Computed values

r2SCAN+U run on V₃P₆O₂₀ (space group #20) finished: number of electrons in occupied 3d states per V atom = 3.0, band center ε_3d − E_VBM of occupied V states = -3.02 eV, number of electrons in occupied 3p states per P atom = 1.0, band center ε_3p − E_VBM of occupied P states = -6.90 eV, number of electrons in occupied 2p states per O atom = 4.9, band center ε_2p − E_VBM of occupied O states = -4.64 eV
r2SCAN run on In₂Zr₉Sc (space group #123) finished: number of electrons in occupied 3d states per Sc atom = 1.7, EF-referenced center of mass of the occupied Sc 3d partial DOS = -1.14 eV, number of electrons in occupied 4d states per Zr atom = 3.1, EF-referenced center of mass of the occupied Zr 4d partial DOS = -1.33 eV, number of electrons in occupied 5s states per In atom = 1.1, EF-referenced center of mass of the occupied In 5s partial DOS = -6.24 eV
r2SCAN run on NbON (space group P1) finished: number of electrons in occupied 4d states per Nb atom = 2.6, band center ε_4d − E_VBM of occupied Nb states = -4.04 eV, number of electrons in occupied 2p states per O atom = 4.8, band center ε_2p − E_VBM of occupied O states = -3.64 eV, number of electrons in occupied 2p states per N atom = 4.0, band center ε_2p − E_VBM of occupied N states = -2.59 eV
r2SCAN run on La6Mg5Ag (space group Cmmm) finished: number of electrons in occupied 5d states per La atom = 2.7, EF-referenced center of mass of the occupied La 5d partial DOS = -1.16 eV, number of electrons in occupied 4f states per La atom = 0.1, EF-referenced center of mass of the occupied La 4f partial DOS = -0.71 eV, number of electrons in occupied 4d states per Ag atom = 9.8, EF-referenced center of mass of the occupied Ag 4d partial DOS = -4.78 eV
r2SCAN run on BiCa₂Na₃O₆ (space group #70) finished: number of electrons in occupied 6s states per Bi atom = 1.1, band center ε_6s − E_VBM of occupied Bi states = -7.92 eV, number of electrons in occupied 6p states per Bi atom = 1.2, band center ε_6p − E_VBM of occupied Bi states = -3.08 eV, number of electrons in occupied 2p states per O atom = 5.2, band center ε_2p − E_VBM of occupied O states = -1.05 eV
r2SCAN run on VRhAs (space group Pnma) finished: number of electrons in occupied 3d states per V atom = 3.9, band center ε_3d − E_VBM of occupied V states = -1.72 eV, number of electrons in occupied 4d states per Rh atom = 8.3, band center ε_4d − E_VBM of occupied Rh states = -3.32 eV, number of electrons in occupied 4s states per As atom = 1.5, band center ε_4s − E_VBM of occupied As states = -12.73 eV
r2SCAN+rVV10 run on MgYBa₂Te₅ (space group #36) finished: number of electrons in occupied 5p states per Ba atom = 6.0, EF-referenced center of mass of the occupied Ba 5p partial DOS = -12.64 eV, number of electrons in occupied 4d states per Y atom = 1.9, number of electrons in occupied 5s states per Te atom = 1.8, EF-referenced center of mass of the occupied Te 5s partial DOS = -9.88 eV, number of electrons in occupied 5p states per Te atom = 5.0
r2SCAN run on SnPt₄La (space group #216) finished: number of electrons in occupied 5s states per Sn atom = 1.6, EF-referenced center of mass of the occupied Sn 5s partial DOS = -7.20 eV, number of electrons in occupied 5p states per Sn atom = 2.4, EF-referenced center of mass of the occupied Sn 5p partial DOS = -3.82 eV
r2SCAN run on K₃Na₃Nb₈O₃₅P₅ (space group #155) finished: number of electrons in occupied 3p states per K atom = 6.0, band center ε_3p − E_VBM of occupied K states = -14.11 eV, number of electrons in occupied 4d states per Nb atom = 2.5, band center ε_4d − E_VBM of occupied Nb states = -6.52 eV, number of electrons in occupied 3p states per P atom = 1.0, band center ε_3p − E_VBM of occupied P states = -7.92 eV
r2SCAN run on Y2W2C3 (space group C2/m) finished: number of electrons in occupied 4d states per Y atom = 2.0, number of electrons in occupied 5d states per W atom = 4.7, EF-referenced center of mass of the occupied W 5d partial DOS = -3.64 eV, number of electrons in occupied 2p states per C atom = 3.3, EF-referenced center of mass of the occupied C 2p partial DOS = -4.00 eV
r2SCAN run on PdSr₂Ba₂ (space group #123) finished: number of electrons in occupied 5p states per Ba atom = 6.0, EF-referenced center of mass of the occupied Ba 5p partial DOS = -14.28 eV, number of electrons in occupied 4d states per Pd atom = 9.7, EF-referenced center of mass of the occupied Pd 4d partial DOS = -2.84 eV
r2SCAN run on Fe₄Ca₃P₄ (space group #217) finished: number of electrons in occupied 3d states per Fe atom = 6.9, band center ε_3d − E_VBM of occupied Fe states = -2.40 eV, number of electrons in occupied 3p states per P atom = 4.3, band center ε_3p − E_VBM of occupied P states = -3.86 eV